Simulation summary

MgCl2 (0001) (P-3m1) deposited on WSe2 (0001) (P63/mmc) was studied in r²SCAN+rVV10 with HSE06 band edges, where its valence offset (film less substrate) equals -3.89 eV and its conduction offset (film less substrate) equals 1.69 eV. Cu2CdSnTe4 (001) (I-42m) deposited on As2Te3 (201) (C2/m) was studied in r²SCAN+rVV10 with HSE06 band edges, where its valence offset (film less substrate) equals 0.43 eV and its conduction offset (film less substrate) equals 0.27 eV. Within r²SCAN+rVV10 with HSE06 band edges, Mg2Si (111) (Fm-3m) deposited on Na2S (111) (Fm-3m) is found to have a valence offset (film less substrate) of 2.84 eV and a conduction offset (film less substrate) of -0.204 eV. Ca2SiO4 (010) (Pnma) deposited on Sr3SiO5 (110) (P4/ncc) was studied in r²SCAN+rVV10 with HSE06 band edges, where its valence offset (film less substrate) equals -1.17 eV and its conduction offset (film less substrate) equals -0.848 eV. Pbca HfO2(001) on I4/mmm Ba2ZrS4(001) was studied in r²SCAN+rVV10 with HSE06 band edges, where its valence offset (film less substrate) equals -1.20 eV and its conduction offset (film less substrate) equals 3.45 eV. MgF2 (110) (P42/mnm) deposited on AlInAs2 (100) (P-4m2) [zincblende (110)] was studied in r²SCAN+rVV10 with HSE06 band edges, where its valence offset (film less substrate) equals -5.91 eV and its conduction offset (film less substrate) equals 2.32 eV. Within r²SCAN+rVV10 with HSE06 band edges, I4/mmm Ba2SnO4(001) on P42/mnm TiO2(100) is found to have a valence offset (film less substrate) of 1.97 eV and a conduction offset (film less substrate) of 3.01 eV. Within r²SCAN+rVV10 with HSE06 band edges, AlInP2 (112) (P-4m2) [zincblende (110)] deposited on MgGeO3 (010) (C2/c) is found to have a valence offset (film less substrate) of 2.18 eV and a conduction offset (film less substrate) of -0.22 eV. Within r²SCAN+rVV10 with HSE06 band edges, F-43m BP(100) on P63cm GdInO3(10-10) (remark: 4f levels left out) is found to have a valence offset (film less substrate) of 3.14 eV and a conduction offset (film less substrate) of 1.55 eV. Within r²SCAN+rVV10 with HSE06 band edges, F-43m GaP(111)B on P-3m1 SrMg2As2(0001), fit 2 is found to have a valence offset (film less substrate) of 0.807 eV and a conduction offset (film less substrate) of 1.16 eV. Within r²SCAN+rVV10 with HSE06 band edges, V2MoO8 (010) (Cmm2) deposited on PbTi3O7 (100) (P21/m) is found to have a valence offset (film less substrate) of -1.11 eV and a conduction offset (film less substrate) of -2.44 eV. Within r²SCAN+rVV10 with HSE06 band edges, NiO (100) (Fm-3m) deposited on LaYO3 (100) (Pnma) is found to have a valence offset (film less substrate) of 0.883 eV and a conduction offset (film less substrate) of -0.845 eV. AlGaAs2 (112) (P-4m2) [zincblende (110)] deposited on CdSnP2 (110) (I-42d), coincidence cell 3 was studied in r²SCAN+rVV10 with dielectric-dependent hybrid r²SCAN band edges (remark: not checked against measurements), where its valence offset (film less substrate) equals -0.01 eV and its conduction offset (film less substrate) equals 0.55 eV. Within r²SCAN+rVV10 with dielectric-dependent hybrid r²SCAN band edges, CuInTe2 (001) (I-42d) deposited on ZnSnSb2 (100) (I-42d), coincidence cell 2 (remark: not checked against measurements) is found to have a valence offset (film less substrate) of -0.07 eV and a conduction offset (film less substrate) of 0.39 eV. AgScSe2 (10-10) (P-3m1) deposited on MoSe2 (0001) (P63/mmc) was studied in r²SCAN+rVV10 with HSE06 band edges, where its valence offset (film less substrate) equals -0.365 eV and its conduction offset (film less substrate) equals -0.416 eV. I-42d SiO2(110) on P63mc ZnS(0001)A [4H polytype] was studied in r²SCAN+rVV10 with HSE06 band edges, where its valence offset (film less substrate) equals -2.04 eV and its conduction offset (film less substrate) equals 2.35 eV. Measurements on the interface of SiO2 with ZnS find a valence band offset of 2.8 eV (ZnS's edge is the higher, (111) face). Within r²SCAN+rVV10 with HSE06 band edges, ZnO (10-10) (P63mc) deposited on LiTa3O8 (010) (C2/c) is found to have a valence offset (film less substrate) of 1.27 eV and a conduction offset (film less substrate) of -1.12 eV. Within r²SCAN+rVV10 with HSE06 band edges, RuTe2 (110) (Pa-3) deposited on ThS2 (100) (Pnma) is found to have a valence offset (film less substrate) of 0.41 eV and a conduction offset (film less substrate) of -0.54 eV. YOF (0001) (R-3m) deposited on Ta2O5 (110) (C2/c) was studied in r²SCAN+rVV10 with HSE06 band edges, where its valence offset (film less substrate) equals -0.38 eV and its conduction offset (film less substrate) equals 1.60 eV. Within r²SCAN+rVV10 with HSE06 band edges, SiO2 (10-10) (P3221) deposited on NaHF2 (11-20) (R-3m), coincidence cell 3 is found to have a valence offset (film less substrate) of 0.908 eV and a conduction offset (film less substrate) of -0.640 eV. BaZnO2 (01-12) (P3121) deposited on InP (100) (F-43m), coincidence cell 2 was studied in r²SCAN+rVV10 with HSE06 band edges, where its valence offset (film less substrate) equals -1.66 eV and its conduction offset (film less substrate) equals 0.935 eV. LaScO3 (100) (Pnma) deposited on ZnSe (110) (F-43m) was studied in r²SCAN+rVV10 with HSE06 band edges, where its valence offset (film less substrate) equals -2.13 eV and its conduction offset (film less substrate) equals 1.37 eV. SrHfO3 (001) (Pnma) deposited on Si3N4 (10-10) (P31c) was studied in r²SCAN+rVV10 with HSE06 band edges, where its valence offset (film less substrate) equals -2.37 eV and its conduction offset (film less substrate) equals -2.77 eV. Within r²SCAN+rVV10 with HSE06 band edges, Pm-3m KNiF3(100) on F-43m ZnS(100) is found to have a valence offset (film less substrate) of -1.25 eV and a conduction offset (film less substrate) of 1.59 eV. Within r²SCAN+rVV10 with HSE06 band edges, ZnTe (110) (F-43m) deposited on HfO2 (100) (P42/nmc) is found to have a valence offset (film less substrate) of 2.89 eV and a conduction offset (film less substrate) of -1.38 eV. P63mc PbI2(0001) [4H polytype] on Pnma SnS(100) was studied in r²SCAN+rVV10 with HSE06 band edges, where its valence offset (film less substrate) equals -1.74 eV and its conduction offset (film less substrate) equals -0.772 eV. Within r²SCAN+rVV10 with HSE06 band edges, I41/a SrMoO4(101) on P21/m HfS3(001) is found to have a valence offset (film less substrate) of -0.35 eV and a conduction offset (film less substrate) of 2.89 eV. Within r²SCAN+rVV10 with HSE06 band edges, BaCu2O2 (101) (I41/amd) deposited on BN (110) (F-43m), coincidence cell 2 is found to have a valence offset (film less substrate) of 3.57 eV and a conduction offset (film less substrate) of 0.361 eV. AlAs (110) (F-43m) deposited on Nd2S3 (101) (Pnma) was studied in r²SCAN+rVV10 with HSE06 band edges (remark: 4f levels left out), where its valence offset (film less substrate) equals 0.17 eV and its conduction offset (film less substrate) equals 0.72 eV. Within r²SCAN+rVV10 with HSE06 band edges, Cc Ga2Se3(010) on F-43m GaAs(110) is found to have a valence offset (film less substrate) of -1.01 eV and a conduction offset (film less substrate) of -0.258 eV. Within r²SCAN+rVV10 with HSE06 band edges, SiO2 (110) (I-42d) deposited on Si2CN4 (100) (Aea2) is found to have a valence offset (film less substrate) of -1.73 eV and a conduction offset (film less substrate) of 0.33 eV. BaCO3 (001) (Pnma) deposited on ZnO (10-10) (P63mc) was studied in r²SCAN+rVV10 with HSE06 band edges, where its valence offset (film less substrate) equals -1.70 eV and its conduction offset (film less substrate) equals 2.04 eV.